Calculations on MgGeN2 in R3m, rhombohedral with GGA-PBEsol yield an entropy at 298.15 K of 60.24 J/(mol K).